Calculated properties

Q: What does HSE06 with spin-orbit coupling, on the junction's k-mesh give for BeHg₂Te₃ (Cmc2₁)?
A: The theoretical SOC-included band gap of the junction's host crystal is 0.93 eV.